Calculated properties

Q: What does r2SCAN+rVV10 give for orthorhombic PdK4P2Br2 in Ima2, no. 46?
A: The unit cell volume is 1107 Å³, the number of atoms in the cell is 36 and the volume per atom is 30.74 Å³.

Q: What does DFT-HSE06 give for three-layer Aurivillius Ti3Bi2La2O12?
A: The unit cell volume (Z = 2) is 478.0 Å³ and the volume per atom is 12.58 Å³.

Q: What does r2SCAN+rVV10 give for tetragonal Sc2La2O in P4/mmm, no. 123?
A: The unit cell volume (Z = 1) is 119.1 Å³.

Q: What does DFT (LDA) give for cubic ordered Sn0.5Si0.5 in F-43m, no. 216?
A: The unit cell volume is 209.9 Å³ and the number of atoms in the cell is 8.

Task: estimate the DFT-HSE06 result for tetragonal CuPdPO in P4/nmm, no. 129.
Answer: unit cell volume 129.9 Å³ and number of atoms in the cell 8

Q: What does r2SCAN+rVV10 give for triclinic Al2BiSbO6 in P-1, no. 2?
A: The unit cell volume (Z = 2) is 280.2 Å³ and the volume per atom is 14.01 Å³.

Q: What does DFT-r2SCAN give for UNiGa2 in Cmcm?
A: The unit cell volume (16 atoms) is 275.5 Å³.

Q: What does PET-OMat-S (machine-learned potential) give for rhombohedral Zn2Mg2S3Se in R-3m, no. 166?
A: The unit cell volume (hexagonal axes) is 430.8 Å³ and the number of formula units Z is 3.

Task: estimate the PW91 result for Ruddlesden-Popper barium orthoplumbate.
Answer: unit cell volume 260.7 Å³, number of atoms in the cell 14 and volume per atom 18.62 Å³

Q: What does r2SCAN+U give for tetragonal tungsten dioxide (WO2) in P4_2/mnm, no. 136?
A: The unit cell volume is 70.08 Å³, the number of atoms in the cell is 6 and the volume per atom is 11.68 Å³.

Q: What does DFT-r2SCAN give for rhombohedral ZnMgPb3Te5 in R3m, no. 160?
A: The unit cell volume (hexagonal axes) is 1026 Å³ and the number of formula units Z is 3.

Task: estimate the DFT-r2SCAN result for double perovskite OsInCa2O6.
Answer: unit cell volume 244.8 Å³ and number of atoms in the cell 20

Task: estimate the DFT-r2SCAN result for trigonal Al3Pt2 in P-3m1, no. 164.
Answer: unit cell volume (5 atoms) 79.70 Å³ and volume per atom 15.94 Å³

Q: What does DFT-r2SCAN give for tetragonal BiPbIr2Zr2 in P-4m2, no. 115?
A: The unit cell volume is 134.0 Å³, the number of formula units Z is 1 and the volume per atom is 22.33 Å³.

Q: What does DFT-r2SCAN give for HgGe2O5 in P-1?
A: The unit cell volume (Z = 2) is 188.6 Å³ and the volume per atom is 11.79 Å³.

Task: estimate the r2SCAN+rVV10 result for monoclinic WTi2O7 in P2_1/m, no. 11.
Answer: unit cell volume 233.4 Å³ and number of formula units Z 2